TaSiC2 [P-4m2] / PET-OMAD-S (machine-learned potential) / polycrystalline shear modulus in the Voigt-Reuss-Hill approximation 80.40 GPa / modulus of elasticity (Hill average) 213.7 GPa / elastic modulus C11 368.5 GPa / elastic modulus C12 87.95 GPa / elastic modulus C13 161.3 GPa / elastic modulus C33 318.9 GPa
B2 HoHg / r2SCAN / ρ 12.26 g/cm³ / D(EF) 0.65 per eV per atom
SrSnP [P4/nmm] / r2SCAN+rVV10 / net magnetization 0.00 μ_B/atom
NaPaO3 [R-3] / r2SCAN / E_form -3.24 eV atom⁻¹
LaAgCdAs2 [P3m1], gap: HSE06, wavelength: 2000, thickness: 500 / r2SCAN+rVV10 with independent particles and HSE06's gap, at 2000 nm / index of refraction at λ = 2000 nm (if hν is below the direct bandgap) 3.85 / optical birefringence at λ = 2000 nm (provided ħω is below the direct bandgap) 0.080
EuMg2Sb2 [P-3m1] / r2SCAN / theoretical band gap 0.18 eV
LaPd [Cmcm] / PBE / ρ 7.85 g/cm³ / ΔE vs. competing phases -64 meV/atom / cohesive energy (E_coh) 4.79 eV atom⁻¹ / D(EF) 0.74 per eV per atom
PbBi2Nb2O9 [I4/mmm] / r2SCAN / electron band mass 0.48 m_0
BeHg2Zn2Te5 [R3m] / PBEsol+D3(BJ) / theoretical minimum direct energy gap 0.202 eV
HfClF3 [P-1] / rev-vdW-DF2 / theoretical band gap 4.11 eV
Cs2RbTlF6 [Fm-3m] / r2SCAN (remark: without LO-TO splitting) / highest phonon wavenumber at q = 0 (without LO–TO splitting) 480 1/cm
Ni2MnO4 [Cmmm] / r2SCAN+U / ρ 5.51 g/cm³
rutile GeO2 [P42/mnm] / diffusion Monte Carlo on cohesion (with LDA's fixed nodes) / E_coh (DMC) 5.02 eV atom⁻¹ [experimental value: cohesive energy 4.9919 eV per atom (tetragonal, 0 K)]
Ba2ZrSnO6 [P4/mmm] / PBE / bulk modulus B 143 GPa
LiLa2MoO6 [P21/c] / r2SCAN+U / ρ 6.27 g/cm³ / ΔE vs. competing phases -4 meV/atom
V5Ga3 [I4/mcm] / r2SCAN / volume 14.1 Å³/atom
Eu2PO3N [P-3m1] / r2SCAN+rVV10 / ρ 6.62 g/cm³ / ΔE vs. competing phases 197 meV/atom / cohesive energy (E_coh) 5.56 eV atom⁻¹ / D(EF) 0.10 per eV per atom
SrCaS2 [P4/mmm] / PET-OMAD-S (machine-learned potential) / polycrystalline shear wave velocity 3.320 km/s / elastic Debye temperature θD 376.8 K
Sc2W2AlC2N [R-3m] / r2SCAN / net transport spin polarization along the majority-spin direction 0.0 % / smallest unscreened plasma frequency for any polarisation direction 0.65 eV / plasma frequency maximized over polarization directions 1.49 eV / ρ0λ 55.9 10⁻¹⁶ Ω m² / ρλ figure of merit along the optimum axis 42.7 10⁻¹⁶ Ω m² / product of bulk resistivity and mean free path along the least favourable axis 147.3 10⁻¹⁶ Ω m²
MgAlCrO4 [Imma], double counting: following, kelvin: 600 / PBEsol+DMFT at 600 K, paramagnetic / maximum single-axis long-lived local moment of the paramagnetic phase from DMFT 2.9 Bohr magnetons / largest instantaneous local magnetic moment along one axis from DMFT 3.07 Bohr magnetons
KNa2BN2 [I4/mmm] / HSE06 / theoretical band gap 3.09 eV
Y2Ru2Rh3B4 [Fmmm] / r2SCAN / ρ 8.15 g/cm³ / ΔE vs. competing phases -18 meV/atom / cohesive energy (E_coh) 6.36 eV atom⁻¹ / D(EF) 0.40 per eV per atom
LiNi2F6 [C2] / r2SCAN+U / E_form -2.29 eV atom⁻¹
NaAlP2 [I-4m2] / r2SCAN / theoretical band gap 0.00 eV
CoVO3 [Cmcm] / r2SCAN / volume 13.9 Å³/atom
NiMnO2 [Fd-3m] / r2SCAN / ρ 6.18 g/cm³ / ΔE vs. competing phases 75 meV/atom / cohesive energy (E_coh) 4.93 eV atom⁻¹
Mg(OH)F [Pnma] / AFQMC on cohesion (with the RPA's size correction) / AFQMC atomization energy per atom 4.54 eV atom⁻¹ / fraction of the cohesive energy due to electron correlation 27 %
Ti3O2F5 [Immm], double counting: following, kelvin: 600 / PBEsol+DMFT at 600 K, paramagnetic / Eg (DMFT, paramagnetic) 0.0 eV / correlation-induced mass enhancement calculated with DMFT 2.3 / γ per formula unit (DMFT) 44.1 mJ/(mol K²) / maximum single-axis long-lived local moment of the paramagnetic phase from DMFT 0.6 Bohr magnetons / largest instantaneous local magnetic moment along one axis from DMFT 1.33 Bohr magnetons
orthorhombic perovskite BaZrS3, under biaxial strain of -3% in the (010) plane / PBE / hole effective mass (harmonic mean over directions) 0.433 m_0
c-BP, pressurized to 6 GPa / PBEsol / electron band mass 0.31 m_0 [experimental value: BP (zincblende, F-43m) at ambient pressure: electron mass 0.67 m_e (300 K)]
Ta2NiSi2 [Immm], compare: mixture / LDA / LDA equilibrium volume 13.53 Å³/atom / formation energy in the local density approximation -0.725 eV atom⁻¹
RbAlSb2 [Pna2_1] / r2SCAN+rVV10 / ρ 4.09 g/cm³ / ΔE vs. competing phases 8 meV/atom / cohesive energy (E_coh) 2.96 eV atom⁻¹